formula	symmetry	system	functional	result
SrTiSi2O7	Cmcm	+1.5% uniaxial strain along [001], other dimensions held	r2SCAN	min. optical phonon freq. at Γ (imag. as negative) 71.97 cm^-1; average electronic part of the relative permittivity 3.071; orientationally averaged refractive index in the long-wavelength limit 1.752
Pa2N3Cl	C2/m	-	r²SCAN+rVV10	root-mean-square displacement of chlorine atoms along a at 298 K 0.097 Å; root-mean-square displacement of chlorine atoms along b at 298 K 0.104 Å; Cl c-axis RMS displacement at 298 K 0.110 Å
ScPd3Sn2	Cmmm	-	r2SCAN	theoretical electronic band gap 0.0 eV
Ba2NpVO6	Fm-3m	-	r2SCAN	valence band effective density of states Nv at 300 K 4e+20 per cm³; ΔE to next VB (same spin) 0.00 eV; energy separation between the spin-up and spin-down valence-band maxima 0.16 eV